According to r2SCAN, MnCoZn4 (space group C2/m) has a mean Bader charge on manganese atoms of 0.52 e, a mean Bader charge on cobalt atoms of -0.11 e and a mean Bader charge on zinc atoms of -0.10 e.

At the r2SCAN level, Ca3Pt2Ga2 (space group Pbcm) shows a mean Bader charge on calcium atoms of 1.37 e, a mean Bader charge on platinum atoms of -1.65 e and a mean Bader charge on gallium atoms of -0.40 e.

According to r2SCAN, Ba2AgZn4Si3 (space group P-4m2) has a mean Bader charge on barium atoms of 1.22 e, a mean Bader charge on silver atoms of -0.36 e, a mean Bader charge on zinc atoms of 0.05 e and a mean Bader charge on silicon atoms of -0.76 e.

At the r²SCAN+U level, SrPuRuO6 (space group P-31c) shows a mean Bader charge on strontium atoms of 1.70 e, a mean Bader charge on plutonium atoms of 2.59 e, a mean Bader charge on ruthenium atoms of 2.11 e and a mean Bader charge on oxygen atoms of -1.07 e.

At the r2SCAN level, MnPtGe (space group P-6m2) shows a mean Bader charge on manganese atoms of 0.95 e, a mean Bader charge on platinum atoms of -1.06 e and a mean Bader charge on germanium atoms of 0.11 e.

According to r2SCAN, Y12Zn6Sn (space group Im-3) has a mean Bader charge on yttrium atoms of 1.19 e, a mean Bader charge on zinc atoms of -1.79 e and a mean Bader charge on tin atoms of -2.55 e.

At the r²SCAN+rVV10 level, FeNb2S4 (space group P-3m1) shows a mean Bader charge on iron atoms of 1.00 e, a mean Bader charge on niobium atoms of 1.53 e and a mean Bader charge on sulfur atoms of -1.01 e.

According to r2SCAN, CaCu2In2 (space group C2/m) has a mean Bader charge on calcium atoms of 1.41 e, a mean Bader charge on copper atoms of -0.57 e and a mean Bader charge on indium atoms of -0.14 e.

At the r2SCAN level, KCrP2S7 (space group C2) shows a mean Bader charge on potassium atoms of 0.88 e, a mean Bader charge on chromium atoms of 1.42 e, a mean Bader charge on phosphorus atoms of 1.61 e and a mean Bader charge on sulfur atoms of -0.79 e.

According to r2SCAN, NaHg6Tl (space group P4/mmm) has a mean Bader charge on sodium atoms of 0.83 e, a mean Bader charge on mercury atoms of -0.19 e and a mean Bader charge on thallium atoms of 0.31 e.

At the r2SCAN level, Y6NiSn2 (space group P-62m) shows a mean Bader charge on yttrium atoms of 1.25 e, a mean Bader charge on nickel atoms of -2.88 e and a mean Bader charge on tin atoms of -2.31 e.

At the r2SCAN level, alpha-Al4SiC4 shows a mean Bader charge on aluminum atoms of 2.38 e, a mean Bader charge on silicon atoms of 2.75 e and a mean Bader charge on carbon atoms of -3.07 e.

According to r²SCAN+rVV10, C20H10F10 (space group P-1) has a mean Bader charge on carbon atoms of 0.30 e, a mean Bader charge on hydrogen atoms of 0.07 e and a mean Bader charge on fluorine atoms of -0.67 e.

At the r2SCAN level, HfNb3Fe8 (space group P3m1) shows a mean Bader charge on hafnium atoms of 1.40 e, a mean Bader charge on niobium atoms of 0.80 e and a mean Bader charge on iron atoms of -0.47 e.

At the r2SCAN level, LaNi4CuGa2 (space group R-3m) shows a mean Bader charge on lanthanum atoms of 1.35 e, a mean Bader charge on nickel atoms of -0.42 e, a mean Bader charge on copper atoms of 0.01 e and a mean Bader charge on gallium atoms of 0.16 e.

At the r²SCAN+U level, CaPuV2O8 (space group I-4m2) shows a mean Bader charge on calcium atoms of 1.65 e, a mean Bader charge on plutonium atoms of 2.63 e, a mean Bader charge on vanadium atoms of 2.28 e and a mean Bader charge on oxygen atoms of -1.10 e.

According to r2SCAN, Cu3Zn3Ga (space group Cmmm) has a mean Bader charge on copper atoms of -0.20 e, a mean Bader charge on zinc atoms of 0.17 e and a mean Bader charge on gallium atoms of 0.11 e.

According to r2SCAN, Pt8Al2Ge (space group C2/m) has a mean Bader charge on platinum atoms of -0.67 e, a mean Bader charge on aluminum atoms of 2.24 e and a mean Bader charge on germanium atoms of 0.89 e.

According to r²SCAN+rVV10, Ba2Ca3Bi4 (space group P21/c) has a mean Bader charge on barium atoms of 1.23 e, a mean Bader charge on calcium atoms of 1.37 e and a mean Bader charge on bismuth atoms of -1.64 e.

According to r²SCAN+rVV10, NbVSe5 (space group P21/m) has a mean Bader charge on niobium atoms of 1.65 e, a mean Bader charge on vanadium atoms of 1.39 e and a mean Bader charge on selenium atoms of -0.61 e.

At the r2SCAN level, Mg3Pt3Ga2 (space group P63/mcm) shows a mean Bader charge on magnesium atoms of 1.57 e, a mean Bader charge on platinum atoms of -1.95 e and a mean Bader charge on gallium atoms of 0.58 e.

At the r2SCAN level, Ba2InAl7 (space group P-4m2) shows a mean Bader charge on barium atoms of 1.17 e, a mean Bader charge on indium atoms of -0.81 e and a mean Bader charge on aluminum atoms of -0.22 e.

At the r2SCAN level, Sc5Ge4 (space group C2/m) shows a mean Bader charge on scandium atoms of 1.40 e and a mean Bader charge on germanium atoms of -1.75 e.

According to r2SCAN, Co3Ga2Ge2 (space group Immm) has a mean Bader charge on cobalt atoms of -0.27 e, a mean Bader charge on gallium atoms of 0.40 e and a mean Bader charge on germanium atoms of 0.01 e.